crystal; symmetry; case; theory; remark; result
Ca2NiCu2; Immm; -; r²SCAN; -; "reflectivity at 450 nm 52 %; reflectivity at 550 nm 58 %; reflectivity at 633 nm 62 %; reflectivity at 650 nm 63 %"
BiSBr; P2_1/m, No. 11; -; r²SCAN+D3(BJ); -; frequency of the lowest Γ-point optical mode (negative values denote imaginary frequencies) 27.32 1/cm
CoNiRh4Ga2; P4/mmm, No. 123; -; r²SCAN; -; magnetic moment per atom 0.62 μB/atom
CaSc3Se4; Cmmm, No. 65; -; r²SCAN; -; "ε2 at 0.5 eV excluding the intraband (Drude) term 29; ε2 at 0.75 eV excluding the intraband (Drude) term 7.6; ε2 at 1 eV excluding the intraband (Drude) term 3.8; ε2 at 1.25 eV excluding the intraband (Drude) term 2.7; ε2 at 1.5 eV excluding the intraband (Drude) term 2.1; ε2 at 2 eV excluding the intraband (Drude) term 1.4"
tungsten(110) deposited on Ti-terminated titanium silicon carbide (0001) (312 MAX structure); -; -; r²SCAN+rVV10; -; "work of interfacial separation per unit area 5.16 J m⁻²; W_adh (upper limit 2 × metal surface energy) 5.16 J m⁻²; contact angle 71 deg; equilibrium interfacial distance d0 2.45 Å"
Sc3Ni2Ge3; Cmcm, No. 63; -; r²SCAN; -; "average Bader charge of Sc 1.56 e; average Bader charge of Ni -0.77 e; average Bader charge of Ge -1.04 e"
Cs2MgH4; I4/mmm, No. 139; -; r²SCAN; -; static k value 9.2
N in place of Ge at the interface of GeO2 on Ge(001); -; 1.55×10¹⁴ per cm²; HSE06; "another sort of site lies lower; energies inside the oxide are probably several eV too high; an idealized interface; this method failed its lab check"; "energy difference ΔE for Ge-site substitution in bulk-like Ge, measured from the main interface site 0.87 eV; substitutional impurity energy in the second atomic plane of germanium, referenced to the principal interface site 0.00 eV; E(X_O, interface) − E(X, main interface site) -0.56 eV; substitutional impurity energy on the germanium site in the bulk region of GeO2, referenced to the principal interface site 6.92 eV"
(1 1 1) Ca2BiO4 surface; Fd-3m, No. 227; half a layer of Ca termination above Bi; r²SCAN; -; specific surface energy 0.85 J m⁻²
BaBe2Ge2O7; Pmn21; -; r²SCAN shifted to the HSE06 gap; -; "refractive index for 589 nm light polarised parallel to the a-axis 1.75; refractive index n along [010] at λ = 589 nm 1.78; refractive index for 589 nm light polarised parallel to the c-axis 1.76"
Y4PdAg3; P4/mmm, No. 123; -; r²SCAN; -; "stiffness matrix element C11 114 GPa; stiffness matrix element C12 58.5 GPa; stiffness matrix element C13 61.1 GPa; stiffness matrix element C33 109 GPa; stiffness matrix element C44 31.1 GPa; stiffness matrix element C66 32.6 GPa"
ZrTi3Te8; R-3m, No. 166; -; rVV10; -; "GH 11.77 GPa; Hill Young's modulus EH 31.13 GPa; second-order elastic constant C11 66.85 GPa; second-order elastic constant C12 18.73 GPa; second-order elastic constant C13 16.03 GPa; second-order elastic constant C33 38.06 GPa"